Simulation summary

At the r²SCAN level, YSc4Mg (P4/mmm) shows an electric field gradient (EFG) Vzz at yttrium nuclei of -2.92 ×10²¹ V/m², an asymmetry parameter η of the Y EFG tensor of 0.00, an electric field gradient (EFG) Vzz at magnesium nuclei of -0.49 ×10²¹ V/m², an asymmetry parameter η of the Mg EFG tensor of 0.00, a magnitude of CQ(Mg) of 2.38 MHz and a highest ν_NQR(Mg) of 0.714 MHz.